DFT results

Within r2SCAN meta-GGA, BeCo2O4 (P-3m1) is found to have a unit cell volume (14 atoms) of 113.8 Å³ and a volume per atom of 8.130 Å³.

Ga2B3N3P2 (I-4m2) was studied in DFT (PBEsol), where its unit cell volume equals 200.1 Å³ and its number of formula units Z equals 2.

Within r2SCAN meta-GGA, NaAc2FeSe6 (Fm-3m) is found to have a unit cell volume of 1005 Å³ and a number of formula units Z of 4.

TlPm2I2 (R-3m) was studied in rev-vdW-DF2, where its unit cell volume (hexagonal axes) equals 528.0 Å³, its number of formula units Z equals 3 and its volume per atom equals 35.20 Å³.

InGaBP3 (Cm) was studied in r2SCAN+rVV10, where its unit cell volume equals 220.8 Å³ and its number of formula units Z equals 2.

IrPd3Zn4 (P4/mmm) was studied in r2SCAN+SOC, where its unit cell volume (Z = 1) equals 110.4 Å³.

Within DFT (PBEsol), Pd2AgSn (P-6m2) is found to have a unit cell volume of 76.08 Å³, a number of formula units Z of 1 and a volume per atom of 19.02 Å³.

Within PET-OMat-S (machine-learned potential), TaPt3 (Pm-3m) is found to have a unit cell volume of 63.75 Å³ and a number of atoms in the cell of 4.

ScAg5As (P4/mmm) was studied in DFT-LDA, where its unit cell volume equals 126.1 Å³, its number of formula units Z equals 1 and its volume per atom equals 18.01 Å³.

Within BEEF-vdW, Pu2AsP (P4/mmm) is found to have a unit cell volume of 98.59 Å³ and a number of formula units Z of 1.

Al6P5N (P31m) was studied in PET-OMAD-S (machine-learned potential), where its unit cell volume equals 219.7 Å³ and its number of atoms in the cell equals 12.

Within r2SCAN+D3(BJ), C6N4 (P21/c) is found to have a unit cell volume (20 atoms) of 301.9 Å³.

CuFeBr2Cl2 (C2) was studied in r2SCAN+U+rVV10, where its unit cell volume (Z = 2) equals 309.5 Å³.

Within r2SCAN meta-GGA, Hf3Cu4 (I4/mmm) is found to have a unit cell volume (Z = 2) of 222.7 Å³.

WRh2 (Pnma) was studied in DFT (PBEsol), where its unit cell volume equals 169.3 Å³, its number of formula units Z equals 4 and its volume per atom equals 14.11 Å³.

Within vdW-DF-cx, SrCu (I4/mmm) is found to have a unit cell volume (Z = 8) of 488.6 Å³.

Within B3LYP, MoBr3 (Pmmn) (remark: it relaxed far from the starting structure) is found to have a unit cell volume of 1420 Å³ and a number of formula units Z of 4.

Within r2SCAN meta-GGA, scheelite-type BaWO4 is found to have a unit cell volume (24 atoms) of 404.0 Å³.

Within DFT-LDA, Ca2BiTaO6 (I4/m) is found to have a unit cell volume of 270.6 Å³ and a number of formula units Z of 2.

Within PET-OMat-S (machine-learned potential), cubic Ag2O (Pn-3m) is found to have a unit cell volume (Z = 2) of 111.4 Å³.

Within r2SCAN+rVV10, Ca8AuSb5 (I-4) is found to have a unit cell volume (Z = 2) of 828.2 Å³.

Within DFT (PBEsol), Zr4GeBi7 (Pm) is found to have a unit cell volume of 299.9 Å³ and a number of atoms in the cell of 12.

Within r2SCAN meta-GGA, CaCu2Zn2 (I4/mmm) is found to have a unit cell volume of 346.8 Å³, a number of atoms in the cell of 20 and a volume per atom of 17.34 Å³.

KTaNbMoSi6N12 (P-6) was studied in r2SCAN meta-GGA, where its unit cell volume equals 268.0 Å³ and its number of atoms in the cell equals 22.

Hf3SnO8 (P1) was studied in PBE0, where its unit cell volume equals 139.8 Å³ and its number of atoms in the cell equals 12.

Within EAM (force field), TaW2 (I4/mmm) is found to have a unit cell volume (Z = 2) of 98.65 Å³.

C19H18O3 (P-1) was studied in r2SCAN+rVV10, where its unit cell volume equals 723.2 Å³ and its number of atoms in the cell equals 80.

Within DFT (PBE), HfTiMo2 (P2/m) is found to have a unit cell volume of 68.92 Å³ and a number of formula units Z of 1.

Pd2ZnH2 (I4/mmm) was studied in r2SCAN meta-GGA, where its unit cell volume (Z = 2) equals 97.90 Å³ and its volume per atom equals 9.790 Å³.

Cd4S3Se (Cm) was studied in DFT (PBE), where its unit cell volume equals 428.5 Å³ and its number of formula units Z equals 2.

Sn3SeS5 (P3m1) was studied in rVV10, where its unit cell volume (9 atoms) equals 217.3 Å³ and its volume per atom equals 24.14 Å³.

Within HSE06 hybrid DFT, CsInTe2 (C2/c) is found to have a unit cell volume (64 atoms) of 2859 Å³.